Calculated properties

At the r²SCAN level, Co<sub>2</sub>Pt (space group #8) shows a net magnetic moment μ of 1.41 μB per atom. At the r²SCAN level, Si at the As position (SiAs) in a sheet of InAsS<sub>3</sub> (on 1 of 4 sublattice sites) (remark: doubtful) shows a work function of 5.16 eV. At the r²SCAN level, Gd<sub>2</sub>Ag (space group #139) shows an E<sub>f</sub> of -0.20 eV/atom. According to r²SCAN, Zr<sub>2</sub>IrZn<sub>16</sub> (space group #160) has a first-neighbor distance r(Zn–Zn) of 2.47 Å, an Ir–Zn nearest-neighbor distance of 2.63 Å, a Zr–Ir nearest-neighbor distance of 2.82 Å and a Zr–Zn nearest-neighbor distance of 3.00 Å. According to GGA-PBEsol, Hg at the In position (HgIn) in Cu<sub>3</sub>In (space group #194) (on 1 of 6 sublattice sites) has a D(E) averaged from about 0.4 eV below to about 0.4 eV above E<sub>F</sub> of 0.318 states/eV per atom. At the r²SCAN level, SrAl<sub>2</sub>(P<sub>2</sub>O<sub>7</sub>)<sub>2</sub> (space group #2) shows an incompressibility of 93 GPa. At the r²SCAN level, Pt2AlCrO8 (space group Immm) shows a number of electrons in occupied 2p states per O atom of 4.9 and a centroid of the occupied O 2p PDOS (E<sub>F</sub> = 0) of -4.18 eV. According to HSE, N on Se's site next to a vacancy of Zn in zinc-blende ZnSe (space group F-43m) (remark: N_Se–v_Zn can rearrange into a lower defect) has a (−2/−3) triple acceptor level above the valence band of 2.38 eV and a (−2/−3) triple acceptor level below the conduction band of 0.03 eV. According to r²SCAN+rVV10, a (110) slab of AgHg<sub>2</sub>InTe<sub>4</sub> (space group #121) (top layer a half-occupied layer of Hg<sub>2</sub>Te<sub>2</sub>, then AgInTe<sub>2</sub>) has an outward relaxation of surface Hg atoms relative to the slab center of -0.99 Å and an outward relaxation of surface Te atoms relative to the slab center of 0.19 Å. At the r²SCAN level, V<sub>3</sub>Co<sub>2</sub>Pt<sub>3</sub> (space group #47) shows a volume dependence of the magnetic moment, ∂ln m/∂ln V of 5.63 and a B of 213 GPa. At the r²SCAN+rVV10 level, TiSnS<sub>4</sub> (space group #10) shows an average distance from the Ti site to its 6 nearest neighbors of 2.458 Å. At the r²SCAN+rVV10 level, C<sub>14</sub>H<sub>20</sub>FNOS (space group #4) shows a F-site V<sub>zz</sub> of 27.3 ×10²¹ V/m² and an EFG asymmetry (F) of 0.17. At the r²SCAN+U level, BaTi<sub>2</sub>(P<sub>2</sub>O<sub>7</sub>)<sub>2</sub> (space group #15) shows a mean Bader effective charge Q<sub>B</sub> of Ba of 1.71 e, a mean Bader effective charge Q<sub>B</sub> of Ti of 2.18 e, a mean Bader effective charge Q<sub>B</sub> of P of 3.89 e and a mean Bader effective charge Q<sub>B</sub> of O of -1.54 e. At the r²SCAN level, HfV2H4 (space group I41/a) shows a V NQCC (absolute value) of 7.38 MHz, a V NQR frequency ν<sub>NQR</sub> (highest line) of 1.58 MHz, a H-site V<sub>zz</sub> of 0.23 ×10²¹ V/m², an EFG asymmetry (H) of 0.44, a H NQCC (absolute value) of 0.016 MHz and a H NQR frequency ν<sub>NQR</sub> (highest line) of 0.014 MHz. According to r²SCAN, Sc6Pd2S (space group P21/c) has a magnetic moment at the Pd site of 0.04 μ_B. At the r²SCAN level, KFeF<sub>6</sub> (space group #148) shows a calculated band gap of 2.11 eV. According to r²SCAN+rVV10, CH<sub>3</sub>KN<sub>2</sub>O (space group #61) has an incompressibility of 25 GPa. At the r²SCAN level, HfTa<sub>5</sub>Nb<sub>6</sub> (space group #71) shows a crystal density of 12.39 g/cm^3, a signed distance to the hull of all other phases (positive above) of 34 meV per atom, an E<sub>coh</sub> of 7.00 eV/atom and a DOS(E<sub>F</sub>) of 1.39 per eV per atom. At the r²SCAN level, Ag<sub>15</sub>AuIn<sub>4</sub> (space group #123) shows a reflectivity at 450 nm of 72 %, a reflectivity at 550 nm of 85 %, a reflectivity at 633 nm of 87 % and a reflectivity at 650 nm of 88 %. At the GGA-PBEsol level, CdZnTe<sub>2</sub> (space group #115) (remark: without LO-TO splitting) shows a highest Γ-point phonon frequency of 182 cm^-1. At the r²SCAN level, the S-P pair (SP–PIn) in zinc-blende InP (space group #216) shows an E<sub>b</sub> ((P<sub>In</sub>-S<sub>P</sub>)<sup>•</sup> formed from P<sub>In</sub><sup>×</sup> + S<sub>P</sub><sup>•</sup>, energy released on pairing) of 0.92 eV. According to r²SCAN, SrLaON (space group #160) has a mean Bader effective charge Q<sub>B</sub> of Sr of 1.49 e, a mean Bader effective charge Q<sub>B</sub> of La of 1.86 e, a mean Bader effective charge Q<sub>B</sub> of O of -1.49 e and a mean Bader effective charge Q<sub>B</sub> of N of -1.86 e. According to r²SCAN + spin-orbit coupling, BaLaCuSe3 (space group Cmcm) has a Seebeck coefficient S (undoped, DOS scattering, 900 K) of -750 μV/K. According to MACE-MPA-0 (machine-learned potential), CaRhBi<sub>2</sub> (space group #129) has an incompressibility of 40 GPa. According to r²SCAN, LiCrUSe<sub>4</sub> (space group #74) has a N(E<sub>F</sub>) of 0.031 per eV per atom. According to HSE12, CuNi<sub>3</sub>In<sub>4</sub> (space group #229) has a calculated band gap of 0.00 eV. At the r²SCAN level, Zr<sub>4</sub>NiC<sub>3</sub> (space group #194) shows a mean Bader effective charge Q<sub>B</sub> of Zr of 1.84 e, a mean Bader effective charge Q<sub>B</sub> of Ni of -1.22 e and a mean Bader effective charge Q<sub>B</sub> of C of -2.05 e. At the PBEsol+DMFT level, TiAl3-type VPt<sub>3</sub> shows a largest long-lived d-shell local moment in the paramagnetic state of 0.655 μ_B, a max. d-shell μ<sub>inst</sub> of 1.980 μ_B and a mass enhancement m*/m of 1.407. At the r²SCAN+rVV10 shifted to the HSE06 gap level, PdPaI<sub>6</sub> (space group #12) shows a refractive index in the long-wavelength limit of 2.85, a high-frequency dielectric constant of 8.13, an optical birefringence (λ → ∞) of 1.233, a Δn(589 nm) of 2.540, a threshold energy for direct absorption of 1 per micrometer of 1.34 eV and a calculated absorption onset energy minus bandgap of 0.04 eV. According to r²SCAN, FrPaB2O6 (space group Pmn21) has a number of electrons in occupied 2p states per O atom of 4.8 and a VBM-referenced center of mass of the occupied O 2p partial DOS of -2.40 eV. At the GGA-PBEsol level, Fe<sub>5</sub>NiGa<sub>2</sub> (space group #139) (-2% (100) biaxial strain) shows a net magnetic moment μ of 1.43 μB per atom. According to HSE, Rb3Bi3USe8 (space group R-3m) has a calculated band gap of 1.93 eV.